Computed values

r²SCAN predicts that ordered Rb1.5Li0.5BeF4 (P-3m1) has an E_form of -3.30 eV per atom.
GGA-PBE gives SrRh2B2 (I4/mmm) an E_form of -0.53 eV per atom.
r2SCANh gives B1 manganese(II) oxide an E_form of -2.01 eV per atom. Measurements on MnO (Fm-3m) find a formation enthalpy of -385.22 kJ/mol (manganosite, 298 K, calorimetry).
GGA-PBEsol predicts that TiPd2 (I4/mmm) has an E_form of -0.64 eV per atom.
r2SCAN+rVV10 gives Cs3Sn2Br9 (Pnma) an E_form of -1.40 eV per atom.
r2SCAN+U gives Cs2CoF5 (P4/mmm) an E_form of -2.68 eV per atom.
r²SCAN gives CaScAl4 (R-3m) an E_form of -0.43 eV per atom.
r²SCAN predicts that MgTaN2 (I4_1/amd) has an E_form of -1.29 eV per atom.
HSE06 predicts that Zn3Be2Te4Se (C2) has an E_form of -0.61 eV per atom.
r²SCAN predicts that potassium metatitanate (Cmcm) has an E_form of -2.65 eV per atom. As measured, it has a formation enthalpy of -1610 kJ/mol, or -2.781 eV/atom.
r²SCAN predicts that cobalt(II) telluride (P6_3/mmc) has an E_form of -0.04 eV per atom. Experimentally, it has a formation enthalpy of -37.6 kJ/mol, or -0.195 eV/atom (NiAs type, 298 K).
LDA predicts that Ru2PtNi (P-6m2) has an E_form of 0.16 eV per atom.
revPBE gives ZrSiC2 (P63mc) (remark: doubtful: it includes the strain energy of another functional's geometry) an E_form of -0.01 eV per atom.
r²SCAN gives NaFe2O3 (P-3m1) an E_form of -1.60 eV per atom.
GGA-PBEsol predicts that ThPtGa (P-62m) has an E_form of -1.05 eV per atom.
GGA-PBE gives Fe2MoO6 (I4_122) an E_form of -1.51 eV per atom.
SevenNet-0 (machine-learned potential) gives Hf2TiC3 (P-3m1) an E_form of -0.93 eV per atom.
PET-MAD-S 1.6 (machine-learned potential) gives C11b niobium disilicide an E_form of -0.43 eV per atom. As measured, NbSi2 (P6222) has a formation enthalpy of -32.1 kcal/mol (298 K).
r2SCAN+rVV10 gives RbHgF3 (C2/m) an E_form of -2.12 eV per atom.
r2SCAN+rVV10 predicts that SrSnS3 (Pnma) has an E_form of -1.34 eV per atom.
GGA-PBE predicts that TiWRuIr (P4mm) (remark: doubtful: it includes the strain energy of another functional's geometry) has an E_form of -0.19 eV per atom.
r²SCAN gives LuY3H6 (F-43m) an E_form of -0.66 eV per atom.
r2SCAN+rVV10 gives Ca2ThAs2Br2 (R-3m) an E_form of -1.89 eV per atom.
r²SCAN gives YTa2O6 (Pmn2_1) an E_form of -3.21 eV per atom.